First-principles data

Within r2SCAN, Mg2Hf2VN5 (C2/m) is found to have a net moment of 0.00 μB/atom.
UOs3B2 (P6/mmm) was studied in r2SCAN, where its net moment equals 0.00 μB/atom.
Nb19Ge5 (Pmmm) was studied in r2SCAN, where its net moment equals 0.00 μB/atom.
Within r2SCAN, α-Co2Si is found to have a net moment of 0.51 μB/atom.
Within r2SCAN+rVV10, Cs2OsBr2F4 (Fmmm) is found to have a net moment of 0.00 μB/atom.
CuMgAlS3 (C222_1) was studied in HSE06, where its net moment equals 0.00 μB/atom.
Within PBE+D3, GdAgGe (P-62m) (remark: in its own antiferromagnetic order) is found to have a net moment of 0.00 μB/atom.
Within PBEsol, Nb2AlSiAs2 (P-4m2) is found to have a net moment of 0.00 μB/atom.
ScSbS3 (P2_1/m) was studied in r2SCAN+rVV10, where its net moment equals 0.00 μB/atom.
Within r2SCAN, PuCo2 (Fd-3m) is found to have a net moment of 2.24 μB/atom.
Nb6Cr5Al (Immm) was studied in r2SCAN, where its net moment equals 0.14 μB/atom.
W7Te12S14 (P3) was studied in r2SCAN, where its net moment equals 0.00 μB/atom.
The (010) face of Fe5As (Cmmm) (17.8 Å film) was studied in HSE12s, where its net moment equals 2.49 μB/atom.
Within r2SCAN+U+rVV10, CoScCl6 (C2) is found to have a net moment of 0.00 μB/atom.
TiTaSbO6 (P-1) was studied in r2SCAN, where its net moment equals 0.00 μB/atom.
Within HSE06+D3, SF4 (P-42_1m) is found to have a net moment of 0.00 μB/atom.
KBiCrCl6 (C2/c) was studied in r2SCAN+U+rVV10, where its net moment equals 0.44 μB/atom.
CuMgPuSe3 (P2_1/m) was studied in r2SCAN, where its net moment equals 0.83 μB/atom.
Sr3Si4Se (Pnma) was studied in r2SCAN, where its net moment equals 0.00 μB/atom.
K2MnI5Br (I4mm) (on the lattice of Rb2MnI5Br) was studied in HSE06, where its net moment equals 0.33 μB/atom.
BaSrTbBiO6 (F-43m) was studied in r2SCAN (remark: 4f moments left out), where its net moment equals 0.00 μB/atom.
Within r2SCAN, RhPdPt2 (P4/mmm) is found to have a net moment of 0.54 μB/atom.
CaEuAl3O7 (P2_1) was studied in r2SCAN, where its net moment equals 0.50 μB/atom.
Within r2SCAN, Zr5Ir3 (P63/mcm) is found to have a net moment of 0.00 μB/atom.
Within r2SCAN+rVV10, Nb2CCl2 MXene (P-3m1) is found to have a net moment of 0.00 μB/atom.
HfMo2O8 (P2_13) was studied in r2SCAN, where its net moment equals 0.00 μB/atom.
NiTiWO6 (P-31c) was studied in r2SCAN+U, where its net moment equals 0.00 μB/atom.
Co7Cu (Fm-3m) was studied in WC, where its net moment equals 1.42 μB/atom.
ScNi4Sb (F-43m) was studied in r2SCAN, where its net moment equals 0.00 μB/atom.
Sc3AgZn2 (P4/mmm) was studied in r2SCAN, where its net moment equals 0.00 μB/atom.
Ni5Ir3 (Cmmm) was studied in r2SCAN, where its net moment equals 0.34 μB/atom.
Within r2SCAN+rVV10, ZrGe2O6 (P4_2/mnm) is found to have a net moment of 0.00 μB/atom.